Q: What does LDA give for FeSi-type CoSi?
A: The unit cell volume is 82.33 Å³ and the number of atoms in the cell is 8.

Q: What does PBEsol give for Sr2ZrTiO6 in I4/m?
A: The volume of the conventional unit cell is 254.4 Å³ and the number of atoms in the cell is 20.

Task: estimate the BEEF-vdW result for Na3MoO4Cl in P4/nmm.
Answer: unit-cell volume 313.6 Å³ and number of formula units Z 2

Q: What does PET-OMAD-S (machine-learned potential) give for B4AsP3 in Cm?
A: The cell volume (Z = 2) is 193.1 Å³ and the volume per atom is 12.07 Å³.

Q: What does MACE-MPA-0 (machine-learned potential) give for Pb2SnTiO6 in R3m?
A: The unit cell volume (hexagonal axes) is 405.9 Å³ and the number of atoms in the cell is 30.

Q: What does SevenNet-l3i5 (machine-learned potential) give for PbSn4S5 in I4/mmm?
A: The unit cell volume is 507.4 Å³ and the number of atoms in the cell is 20.

Q: What does PBEsol give for SiSn in Pnnm?
A: The unit-cell volume is 213.9 Å³ and the number of formula units Z is 4.

Task: estimate the non-SCC DFTB (tight binding) result for SiC2 in P-3m1.
Answer: unit cell volume (Z = 2) 55.98 Å³ and volume per atom 9.330 Å³

Q: What does r2SCAN give for Be3CoS4 in I-42m?
A: The cell volume is 494.1 Å³, the number of atoms in the cell is 32 and the volume per atom is 15.44 Å³.

Task: estimate the SevenNet-0 (machine-learned potential) result for SrMnIrAs2 in F222.
Answer: conventional cell volume 404.4 Å³, number of atoms in the cell 20 and volume per atom 20.22 Å³

Task: estimate the r2SCAN result for HoAl2 in P6/mmm.
Answer: volume of the conventional unit cell 61.44 Å³, number of atoms in the cell 3 and volume per atom 20.48 Å³

Q: What does non-SCC DFTB (tight binding) give for low quartz (SiO2)?
A: The volume of the unit cell (Z = 3) is 110.6 Å³.